Computed values

Crystal  Symmetry  Functional  E_coh (SOC) [eV/atom]
Hf3O3N2  Cmcm, #63  r2SCAN  7.48
KTaS5  P21/c, #14  r2SCAN  4.24
Ta(NH3)3F5  P21/c, #14  r2SCAN+rVV10  4.17
Hf5Ti  Imm2  r2SCAN  5.77
Li2Ca2IrO6  C2/m, #12  r2SCAN  4.85
Y2PtS  R-3m, #166  r2SCAN  5.77
Mg2WO5  Cmcm, #63  r2SCAN  5.81
C18H15F4IrNO  P-1, #2  r2SCAN+rVV10  5.04